{"compound": "catamarcaite (Cu6GeWS8)", "method": "r2SCAN shifted to the HSE06 gap", "calculated absorption edge offset above E_g [eV]": 0.02, "photon energy at which the direct absorption coefficient reaches 10 μm⁻¹ [eV]": 2.59, "coefficient of direct absorption for 589 nm light [per μm]": 1.1, "ideal solar cell efficiency for a 0.5 μm thick absorber with direct absorption only [%]": 20.0}
{"compound": "ScBiSe3", "space_group": "R3m, rhombohedral", "method": "r2SCAN+rVV10 shifted to the HSE06 gap", "calculated absorption edge offset above E_g [eV]": 0.13, "photon energy at which the direct absorption coefficient reaches 10 μm⁻¹ [eV]": 2.36, "coefficient of direct absorption for 589 nm light [per μm]": 4.1, "ideal solar cell efficiency for a 0.5 μm thick absorber with direct absorption only [%]": 26.1}
{"compound": "CdLiFrPo2", "space_group": "I-4m2, tetragonal", "method": "r2SCAN shifted to the HSE06 gap+SOC", "calculated absorption edge offset above E_g [eV]": 0.12, "photon energy at which the direct absorption coefficient reaches 10 μm⁻¹ [eV]": 2.02, "coefficient of direct absorption for 589 nm light [per μm]": 13, "ideal solar cell efficiency for a 0.5 μm thick absorber with direct absorption only [%]": 18.0}
{"compound": "InLaTe2", "space_group": "Amm2, orthorhombic", "method": "r2SCAN+rVV10 shifted to the HSE06 gap", "calculated absorption edge offset above E_g [eV]": 0.24, "coefficient of direct absorption for 589 nm light [per μm]": 50, "ideal solar cell efficiency for a 0.5 μm thick absorber with direct absorption only [%]": 10.9}